With r²SCAN, we obtain for Cd2ZnF6 (P-3m1) a volume of the unit cell of 103.0 Å³ and a number of formula units Z of 1.
Calculations on In5AlAs3P3 (P3m1) with r2SCAN+rVV10 yield a volume of the unit cell (12 atoms) of 310.2 Å³ and a volume per atom of 25.85 Å³.
With r²SCAN, we obtain for Ag3Ni (P4/mmm) a volume of the unit cell of 62.00 Å³ and a number of atoms in the cell of 4.
Calculations on PbSnBeSe3 (I4mm) with GGA-PBEsol yield a volume of the unit cell (Z = 2) of 289.0 Å³.
Calculations on Sr2TiSnO6 (C2/m) with r²SCAN yield a volume of the unit cell of 251.6 Å³ and a number of atoms in the cell of 20.
Calculations on TlAlCl2F4 (C2/m) with r²SCAN yield a volume of the unit cell (Z = 2) of 256.8 Å³.
Calculations on Ca3ZnSe4 (Pm-3m) with SevenNet-0 (machine-learned potential) yield a volume of the unit cell of 198.6 Å³, a number of formula units Z of 1 and a volume per atom of 24.82 Å³.
Calculations on TaRu2RhAl2 (P4mm) with revTPSS yield a volume of the unit cell (Z = 1) of 84.79 Å³ and a volume per atom of 14.13 Å³.
Calculations on TiIr2Cu (I4/mmm) with r²SCAN yield a volume of the unit cell of 110.7 Å³, a number of formula units Z of 2 and a volume per atom of 13.84 Å³.
Calculations on L12 TaIr3 (Pm-3m) with MACE-MPA-0 (machine-learned potential) yield a volume of the unit cell of 60.46 Å³, a number of formula units Z of 1 and a volume per atom of 15.12 Å³.
With r²SCAN, we obtain for La2RuIn (Amm2) a volume of the unit cell (Z = 2) of 223.0 Å³.
With r2SCAN+rVV10, we obtain for C13H16O4 (P21) a volume of the unit cell (Z = 2) of 566.3 Å³.